Calculated properties

Calculations on rutile FeF2 [P42/mnm] with GGA-PBEsol yield a unit cell volume of 71.68 Å³ and a number of formula units Z of 2.
Calculations on Sc2S3 [R-3] with SCAN+rVV10 yield a unit cell volume (hexagonal axes, 30 atoms) of 646.1 Å³.
With r2SCAN meta-GGA, we obtain for Ti4InBiN2 [P-6m2] a unit cell volume of 120.0 Å³ and a number of atoms in the cell of 8.
With r2SCAN meta-GGA, we obtain for Ag7Zn5Sn [Imm2] a unit cell volume of 440.4 Å³ and a number of formula units Z of 2.
With GGA-PBEsol, we obtain for PtNiCr6 [#200] a unit cell volume (Z = 1) of 93.39 Å³.
With GGA-PBE, we obtain for Ag3LiO2 [#166] a unit cell volume (hexagonal axes) of 301.3 Å³, a number of formula units Z of 3 and a volume per atom of 16.74 Å³.
With r2SCAN+rVV10, we obtain for SrKP [#129] a unit cell volume of 211.6 Å³, a number of atoms in the cell of 6 and a volume per atom of 35.27 Å³.
With OFR2, we obtain for Ta2NbC2 [#166] a unit cell volume (hexagonal axes) of 190.7 Å³ and a number of atoms in the cell of 15.
Calculations on Al3Ti [#69] with EAM (force field) (remark: doubtful: it relaxed to a cell whose proportions differ from the given one's by over 8%) yield a unit cell volume (16 atoms) of 273.2 Å³ and a volume per atom of 17.08 Å³.
Calculations on AuAg2Na3F6 [#12] with r2SCAN meta-GGA yield a unit cell volume of 358.0 Å³ and a number of formula units Z of 2.
Calculations on In3Hg2Li3Se8 [#81] with r2SCAN meta-GGA yield a unit cell volume (16 atoms) of 433.4 Å³ and a volume per atom of 27.09 Å³.
Calculations on CdS [#152] with r2SCAN meta-GGA yield a unit cell volume of 130.0 Å³ and a number of atoms in the cell of 6.
With r2SCAN meta-GGA, we obtain for WMoSi4 [#65] a unit cell volume (12 atoms) of 160.7 Å³.
Calculations on IrRhB2 [#187] with r2SCAN meta-GGA yield a unit cell volume (4 atoms) of 41.20 Å³.
Calculations on SiS2 [P42/nmc] with PBE+D3(BJ) yield a unit cell volume (6 atoms) of 123.0 Å³.
With HSE06 hybrid DFT, we obtain for Ca2ScSbO6 [R3] a unit cell volume (hexagonal axes, 30 atoms) of 370.5 Å³ and a volume per atom of 12.35 Å³.
With r2SCAN meta-GGA, we obtain for Zr4Mg3 [#176] a unit cell volume (Z = 2) of 317.8 Å³.
With r2SCAN+U, we obtain for Mo2FeO7 [#2] a unit cell volume of 191.8 Å³ and a number of atoms in the cell of 10.
With r2SCAN meta-GGA, we obtain for NaSr2IO6 [P21/c] a unit cell volume (Z = 2) of 270.6 Å³ and a volume per atom of 13.53 Å³.
With r2SCAN meta-GGA, we obtain for SnCo3Mg2 [#194] a unit cell volume of 183.7 Å³, a number of atoms in the cell of 12 and a volume per atom of 15.31 Å³.
Calculations on PbGaPt6 [#123] with PET-OMAD-S (machine-learned potential) yield a unit cell volume of 126.4 Å³ and a number of formula units Z of 1.
With GGA-PBEsol, we obtain for Mn3ZrHfGe4 [#42] a unit cell volume of 536.3 Å³ and a number of formula units Z of 4.
Calculations on TiNbO4 [#7] with GGA-PBEsol yield a unit cell volume (Z = 2) of 118.1 Å³.
Calculations on Sr2YBiO6 [P21/c] with r2SCAN meta-GGA yield a unit cell volume of 297.2 Å³ and a number of atoms in the cell of 20.
Calculations on CdO [#194] with r2SCAN meta-GGA yield a unit cell volume of 52.61 Å³ and a number of atoms in the cell of 4.
Calculations on Al3Ni2 [Immm] with BEEF-vdW yield a unit cell volume of 134.6 Å³ and a number of formula units Z of 2.
Calculations on Ni3PtCo3 [#176] with EAM (force field) yield a unit cell volume (14 atoms) of 158.2 Å³.
With r2SCAN+rVV10, we obtain for BiSrLi [#194] a unit cell volume of 175.0 Å³, a number of atoms in the cell of 6 and a volume per atom of 29.17 Å³.
With r2SCAN meta-GGA, we obtain for Ga2In5P5As2 [#44] a unit cell volume of 695.1 Å³ and a number of atoms in the cell of 28.
With r2SCAN+rVV10, we obtain for Hf3Te5 [#12] a unit cell volume of 1086 Å³ and a number of atoms in the cell of 32.
With r2SCAN meta-GGA, we obtain for TcAlSi [P4/nmm] a unit cell volume of 80.34 Å³ and a number of formula units Z of 2.
Calculations on Cu8Pd2CoMn [#107] with GGA-PBEsol yield a unit cell volume (Z = 2) of 287.0 Å³.